compound & symmetry & system & theory & remark & highest charge state in which the defect is stable [e] & most negative stable charge state [e] \\
\hline
cubic ZnSe & - & Al–In defect pair (Al(Zn)–In(Zn)) & HSE06 & shallow levels aren't counted & 2 & 0 \\
4H-SiC & P6₃mc, #186 & Be–Ga defect pair (Be(Si)–Ga(Si)) & HSE06 & shallow levels aren't counted & 0 & -3 \\